DFT results

formula & symmetry & theory & result \\
\hline
Ti₃Sb & Pm-3m, #221 & DFT-PBEsol & cell volume 68.74 Å³; number of atoms in the cell 4 \\
Cd₂RbBO₃Cl₂ & R32, #155 & MACE-MPA-0 (machine-learned potential) & cell volume (hexagonal axes) 709.4 Å³; number of formula units Z 3 \\
Bi₃AgS₅ & C2/m, #12 & r²SCAN+D4 & cell volume 883.8 Å³; number of formula units Z 4 \\
CrFrTe₂ & R-3m, #166 & AM05+U & cell volume (hexagonal axes) 401.5 Å³; number of atoms in the cell 12 \\
ZnNi4O8 & P63mc & r²SCAN+U & cell volume (26 atoms) 247.8 Å³ \\
Al₄PAsSb₂ & Pmm2, #25 & PBEsol+D4+SOC & cell volume (8 atoms) 197.6 Å³ \\
Nb2Mo3Co3 & Amm2 & DFT-PBE & cell volume (Z = 2) 232.0 Å³ \\
Li5Cu & P4/mmm & DFT-r2SCAN & cell volume 105.0 Å³; number of formula units Z 1 \\
LuTe & P-6m2, #187 & r²SCAN+D3(BJ)-ATM & cell volume (Z = 1) 54.52 Å³ \\
Ir₂MnV & P4/mmm, #123 & MACE-MPA-0 (machine-learned potential) & cell volume 54.76 Å³; number of formula units Z 1 \\
MnPbLi₂Cl₆ & R-3, #148 & HISS & cell volume (hexagonal axes, Z = 3) 724.6 Å³ \\
ZnCuMg₂O₄ & Pmmm, #47 & DFT-PBEsol & cell volume 75.12 Å³; number of formula units Z 1 \\
Ti₂TaZrSi₄ & Cmmm, #65 & PET-OMat-S (machine-learned potential) & cell volume 255.4 Å³; number of formula units Z 2 \\
CdLi₂SiO₄ & Pmn2₁, #31 & DFT-r2SCAN & cell volume (Z = 2) 174.7 Å³ \\
PbGeSe₂ & Pmn2₁, #31 & rVV10 & cell volume 222.9 Å³; number of formula units Z 2; volume per atom 27.86 Å³ \\
Sr4RhAg3 & R-3m & DFT-HSE06 & cell volume (hexagonal axes, 24 atoms) 692.9 Å³ \\
FeSO3 & Pnma & r²SCAN+U & cell volume (Z = 4) 226.2 Å³ \\
Co₃Fe₂Er & Cmmm, #65 & DFT-r2SCAN & cell volume (12 atoms) 169.1 Å³; volume per atom 14.09 Å³ \\
HfCo5 & Cmmm & DFT-r2SCAN & cell volume (Z = 2) 146.6 Å³; volume per atom 12.22 Å³ \\
CuPtSc & Cmcm, #63 & DFT-PBEsol & cell volume 192.4 Å³; number of atoms in the cell 12 \\
α-quartz SiO2 & P3221 & PET-OMAD-S+D3(BJ) (machine-learned potential) & cell volume (Z = 3) 111.1 Å³; volume per atom 12.35 Å³ \\
A15 IrV₃ & - & DFT-PBEsol & cell volume 105.7 Å³; number of formula units Z 2 \\
WCuPb₂O₆ & C2/m, #12 & DFT-PBEsol & cell volume (20 atoms) 258.1 Å³; volume per atom 12.91 Å³ \\
Ag₃La & P6₃/mmc, #194 & DFT-r2SCAN & cell volume 185.9 Å³; number of formula units Z 2; volume per atom 23.24 Å³ \\